Calculated properties

* VRuB in Pmma: PBE unit cell volume (18 atoms) 194.8 Å³
* HfNb3O8 in Immm: LDA unit cell volume (24 atoms) 279.9 Å³
* CsRbInBr5 in Pmmm: HSE06 unit cell volume (Z = 1) 332.9 Å³, volume per atom 41.61 Å³
* LiNi2P2 in Fmmm: r2SCAN unit cell volume (20 atoms) 255.0 Å³, volume per atom 12.75 Å³
* CoInSn4 in C2/c: r2SCAN unit cell volume (Z = 4) 570.2 Å³
* CuAg4Al in Pm: EAM (force field) unit cell volume 97.21 Å³, number of formula units Z 1
* AgFeCl6 in P2/m: r2SCAN+rVV10 unit cell volume 377.6 Å³, number of atoms in the cell 16
* MgSiN2 in R3m: PET-OMat-S (machine-learned potential) unit cell volume (hexagonal axes) 132.9 Å³, number of atoms in the cell 12, volume per atom 11.08 Å³
* Ca3LaAs3 in R3c: r2SCAN+rVV10 unit cell volume (hexagonal axes) 1097 Å³, number of atoms in the cell 42
* ZrTi2Pd in P4/mmm: PBEsol unit cell volume (Z = 1) 68.58 Å³
* Co2PtPdSi2 in P-4m2: LDA unit cell volume 79.13 Å³, number of atoms in the cell 6
* SiSn in P6_3mc: AM05 unit cell volume 216.0 Å³, number of formula units Z 4
* TiRhZn in P-3m1: PBEsol unit cell volume (Z = 2) 85.03 Å³
* SrFe2O6 in P-31m: r2SCAN unit cell volume 110.4 Å³, number of formula units Z 1, volume per atom 12.27 Å³
* WSTe in Pm: PBE+D3(BJ) unit cell volume 256.1 Å³, number of formula units Z 4
* BaAl2SnO6 in P4/mmm: MACE-MPA-0 (machine-learned potential) unit cell volume 113.4 Å³, number of atoms in the cell 10
* Sc4AuCu2Zn in R-3m: WC unit cell volume (hexagonal axes, 24 atoms) 422.7 Å³
* CdMnZnS3 in Imm2: PET-OMat-S+D3(BJ) (machine-learned potential) unit cell volume (Z = 2) 261.3 Å³
* alpha-gallium(III) phosphate: PBE unit cell volume (18 atoms) 245.0 Å³
* wurtzite zinc monoxide in P6_3mc: PET-MAD-S 1.6 (machine-learned potential) unit cell volume 47.21 Å³, number of atoms in the cell 4
* GdPd3 in Pm-3m: BLYP unit cell volume (Z = 1) 75.84 Å³
* In4P2AsSb in P3m1: PET-OMat-S+D3(BJ) (machine-learned potential) unit cell volume 228.4 Å³, number of atoms in the cell 8
* Y3ZnGa2 in I4/mmm: r2SCAN unit cell volume (Z = 4) 542.5 Å³, volume per atom 22.60 Å³
* rock-salt barium monosulfide: r2SCAN unit cell volume (8 atoms) 265.2 Å³